Compound	Space group	Functional	Result
Sr5Al5Sn	P-6m2	r²SCAN	Sn-site V_zz 3.10 ×10²¹ V/m²; Sn-site field-gradient asymmetry parameter 0.00
V2AlSb3	P-4m2	r²SCAN	V-site V_zz -4.52 ×10²¹ V/m²; V-site field-gradient asymmetry parameter 0.95; absolute value of eQV_zz/h at the vanadium nucleus 5.68 MHz; frequency of the uppermost V NQR line 1.10 MHz; Al-site V_zz -2.21 ×10²¹ V/m²; Al-site field-gradient asymmetry parameter 0.00
Ni4GaP	Pmc2_1	r²SCAN	Ga-site V_zz -2.79 ×10²¹ V/m²; Ga-site field-gradient asymmetry parameter 0.44; absolute value of eQV_zz/h at the gallium nucleus 11.5 MHz; frequency of the uppermost Ga NQR line 5.96 MHz; P-site V_zz -2.23 ×10²¹ V/m²; P-site field-gradient asymmetry parameter 0.94
BaCaBiAmO6	P-1	r²SCAN	Ba-site V_zz -8.88 ×10²¹ V/m²; Ba-site field-gradient asymmetry parameter 0.89; absolute value of eQV_zz/h at the barium nucleus 50.7 MHz; frequency of the uppermost Ba NQR line 28.5 MHz; Ca-site V_zz -4.79 ×10²¹ V/m²; Ca-site field-gradient asymmetry parameter 0.21
Rb2PbZnI6	R3	r²SCAN+rVV10	Pb-site V_zz 0.60 ×10²¹ V/m²; Pb-site field-gradient asymmetry parameter 0.00; Zn-site V_zz 11.4 ×10²¹ V/m²; Zn-site field-gradient asymmetry parameter 0.00; absolute value of eQV_zz/h at the zinc nucleus 33.7 MHz; frequency of the uppermost Zn NQR line 10.1 MHz
Sc2Fe3Al	P63/mmc	r²SCAN	Sc-site V_zz 0.31 ×10²¹ V/m²; Sc-site field-gradient asymmetry parameter 0.00; absolute value of eQV_zz/h at the scandium nucleus 1.68 MHz; frequency of the uppermost Sc NQR line 0.359 MHz; Fe-site V_zz -6.51 ×10²¹ V/m²; Fe-site field-gradient asymmetry parameter 0.31
TiRhZn	P-3m1	r²SCAN	Ti-site V_zz 0.21 ×10²¹ V/m²; Ti-site field-gradient asymmetry parameter 0.00; absolute value of eQV_zz/h at the titanium nucleus 1.24 MHz; frequency of the uppermost Ti NQR line 0.266 MHz; Rh-site V_zz 3.72 ×10²¹ V/m²; Rh-site field-gradient asymmetry parameter 0.00
CsLiBaF4	Cmcm	r²SCAN	Cs-site V_zz 0.61 ×10²¹ V/m²; Cs-site field-gradient asymmetry parameter 0.11; absolute value of eQV_zz/h at the cesium nucleus 0.051 MHz; frequency of the uppermost Cs NQR line 0.011 MHz; Li-site V_zz 0.078 ×10²¹ V/m²; Li-site field-gradient asymmetry parameter 0.61
Ti3CrRh2	Cmmm	r²SCAN	Cr-site V_zz -4.28 ×10²¹ V/m²; Cr-site field-gradient asymmetry parameter 0.05; absolute value of eQV_zz/h at the chromium nucleus 15.5 MHz; frequency of the uppermost Cr NQR line 7.77 MHz; Rh-site V_zz 4.38 ×10²¹ V/m²; Rh-site field-gradient asymmetry parameter 0.07
Hf3Zr3PtBi2	P-62m	r²SCAN	Hf-site V_zz -10.8 ×10²¹ V/m²; absolute value of eQV_zz/h at the hafnium nucleus 883 MHz; frequency of the uppermost Hf NQR line 177 MHz; Zr-site V_zz 6.55 ×10²¹ V/m²; Zr-site field-gradient asymmetry parameter 0.93
Ti6PtSb	Pm-3	r²SCAN	Ti-site V_zz -4.01 ×10²¹ V/m²; Ti-site field-gradient asymmetry parameter 0.20; absolute value of eQV_zz/h at the titanium nucleus 23.9 MHz; frequency of the uppermost Ti NQR line 5.11 MHz; Sb-site V_zz 0.20 ×10²¹ V/m²; Sb-site field-gradient asymmetry parameter 0.65
YZnGa	P6_3/mmc	r²SCAN	Y-site V_zz -1.88 ×10²¹ V/m²; Y-site field-gradient asymmetry parameter 0.00; Zn-site V_zz 7.41 ×10²¹ V/m²; Zn-site field-gradient asymmetry parameter 0.00; absolute value of eQV_zz/h at the zinc nucleus 21.8 MHz; frequency of the uppermost Zn NQR line 6.55 MHz
Cu2AgAu2Ga2	C2/m	r²SCAN	Ga-site V_zz -1.86 ×10²¹ V/m²; Ga-site field-gradient asymmetry parameter 0.49; absolute value of eQV_zz/h at the gallium nucleus 7.70 MHz; frequency of the uppermost Ga NQR line 4.00 MHz
BiVS2	P-1	r²SCAN	Bi-site V_zz 67.1 ×10²¹ V/m²; Bi-site field-gradient asymmetry parameter 0.04; absolute value of eQV_zz/h at the bismuth nucleus 684 MHz; frequency of the uppermost Bi NQR line 114 MHz; V-site V_zz -5.23 ×10²¹ V/m²; V-site field-gradient asymmetry parameter 0.37
TiPt2Ga2	Pmmn	r²SCAN	Ti-site V_zz -2.49 ×10²¹ V/m²; Ti-site field-gradient asymmetry parameter 0.44; absolute value of eQV_zz/h at the titanium nucleus 14.9 MHz; frequency of the uppermost Ti NQR line 3.12 MHz
Ca2AlNbO6	C2/m	r²SCAN	Ca-site V_zz -2.16 ×10²¹ V/m²; Ca-site field-gradient asymmetry parameter 0.42; absolute value of eQV_zz/h at the calcium nucleus 2.13 MHz; frequency of the uppermost Ca NQR line 0.449 MHz; Al-site V_zz -0.21 ×10²¹ V/m²; Al-site field-gradient asymmetry parameter 0.72
SiPF	P3m1	r²SCAN+rVV10	Si-site V_zz 1.51 ×10²¹ V/m²; Si-site field-gradient asymmetry parameter 0.00; P-site V_zz -6.36 ×10²¹ V/m²; P-site field-gradient asymmetry parameter 0.00; F-site V_zz 10.8 ×10²¹ V/m²; F-site field-gradient asymmetry parameter 0.00
CaIr2Al3	Cmcm	r²SCAN	Ca-site V_zz -2.69 ×10²¹ V/m²; Ca-site field-gradient asymmetry parameter 0.00; absolute value of eQV_zz/h at the calcium nucleus 2.65 MHz; frequency of the uppermost Ca NQR line 0.568 MHz
Cr6GaAs	R-3	r²SCAN	Cr-site V_zz 2.24 ×10²¹ V/m²; Cr-site field-gradient asymmetry parameter 0.80; absolute value of eQV_zz/h at the chromium nucleus 8.11 MHz; frequency of the uppermost Cr NQR line 4.47 MHz; Ga-site V_zz 5.04 ×10²¹ V/m²; Ga-site field-gradient asymmetry parameter 0.00
LiCuIn2Se4	I-4	r²SCAN+rVV10	Li-site V_zz 0.00 ×10²¹ V/m²; Cu-site V_zz 0.58 ×10²¹ V/m²; Cu-site field-gradient asymmetry parameter 0.00; absolute value of eQV_zz/h at the copper nucleus 3.07 MHz; frequency of the uppermost Cu NQR line 1.53 MHz; Se-site V_zz -20.8 ×10²¹ V/m²
CsPu3F9	P-6m2	r²SCAN+U	Cs-site V_zz -2.35 ×10²¹ V/m²; Cs-site field-gradient asymmetry parameter 0.01; absolute value of eQV_zz/h at the cesium nucleus 0.195 MHz; frequency of the uppermost Cs NQR line 0.042 MHz
Cs6TiS4	P63mc	r²SCAN+rVV10	Ti-site V_zz -5.77 ×10²¹ V/m²; Ti-site field-gradient asymmetry parameter 0.12; absolute value of eQV_zz/h at the titanium nucleus 34.5 MHz; frequency of the uppermost Ti NQR line 7.38 MHz
Ba3Mg20In14	Pm-3m	r²SCAN	Ba-site V_zz 3.01 ×10²¹ V/m²; Ba-site field-gradient asymmetry parameter 0.00; absolute value of eQV_zz/h at the barium nucleus 17.2 MHz; frequency of the uppermost Ba NQR line 8.60 MHz
Ba2Pt3AuZn4	P-4m2	r²SCAN	Ba-site V_zz 1.89 ×10²¹ V/m²; Ba-site field-gradient asymmetry parameter 0.64; absolute value of eQV_zz/h at the barium nucleus 10.8 MHz; frequency of the uppermost Ba NQR line 5.75 MHz
Fr2YbCl4	I4/mmm	r²SCAN+rVV10	Fr-site V_zz -3.81 ×10²¹ V/m²; Fr-site field-gradient asymmetry parameter 0.00
Ta2PtAl	P4mm	r²SCAN	Al-site V_zz -0.95 ×10²¹ V/m²; Al-site field-gradient asymmetry parameter 0.00; absolute value of eQV_zz/h at the aluminum nucleus 3.36 MHz; frequency of the uppermost Al NQR line 1.01 MHz
K2SrCdSb2	Pmc2_1	r²SCAN+rVV10	Sr-site V_zz 2.22 ×10²¹ V/m²; Sr-site field-gradient asymmetry parameter 0.03; absolute value of eQV_zz/h at the strontium nucleus 16.4 MHz; frequency of the uppermost Sr NQR line 2.73 MHz; Cd-site V_zz -4.31 ×10²¹ V/m²; Cd-site field-gradient asymmetry parameter 0.89
SrCa2PdPt6B2	R-3m	r²SCAN	Sr-site V_zz 9.90 ×10²¹ V/m²; Sr-site field-gradient asymmetry parameter 0.00; absolute value of eQV_zz/h at the strontium nucleus 73.0 MHz; frequency of the uppermost Sr NQR line 12.2 MHz; Ca-site V_zz -0.30 ×10²¹ V/m²; Ca-site field-gradient asymmetry parameter 0.00
NaLiPo	P4/nmm	r²SCAN+rVV10	Na-site V_zz 0.106 ×10²¹ V/m²; Na-site field-gradient asymmetry parameter 0.00; absolute value of eQV_zz/h at the sodium nucleus 0.266 MHz; frequency of the uppermost Na NQR line 0.133 MHz; Li-site V_zz -0.008 ×10²¹ V/m²; Li-site field-gradient asymmetry parameter 0.00
SrNi2AsP	I4mm	r²SCAN	Sr-site V_zz -0.98 ×10²¹ V/m²; Sr-site field-gradient asymmetry parameter 0.00; absolute value of eQV_zz/h at the strontium nucleus 7.26 MHz; frequency of the uppermost Sr NQR line 1.21 MHz; Ni-site V_zz 1.51 ×10²¹ V/m²; Ni-site field-gradient asymmetry parameter 0.09
ZrPdZn2	P2_1/m	r²SCAN	Zr-site V_zz 3.33 ×10²¹ V/m²; Zr-site field-gradient asymmetry parameter 0.28; absolute value of eQV_zz/h at the zirconium nucleus 14.2 MHz; frequency of the uppermost Zr NQR line 4.19 MHz; Pd-site V_zz 6.32 ×10²¹ V/m²; Pd-site field-gradient asymmetry parameter 0.68
Y3IrGa3Sn2	P-62m	r²SCAN	Sn-site V_zz -19.3 ×10²¹ V/m²; Sn-site field-gradient asymmetry parameter 0.00